DFT results

| compound | symmetry | functional | in-plane ρλ product [10⁻¹⁶ Ω m²] | c-axis resistivity–mean free path product [10⁻¹⁶ Ω m²] | Voigt-Reuss-Hill Poisson ratio ν_VRH | isotropic aggregate VP [km s⁻¹] | transverse acoustic velocity vT in polycrystalline form [km s⁻¹] | θD^el [K] |
|---|---|---|---|---|---|---|---|---|
| La₃In₂Ga | P3̄m1 | DFT (PBEsol) | 28.65 | 28.48 | 0.317 | 3.505 | 1.814 | 198.4 |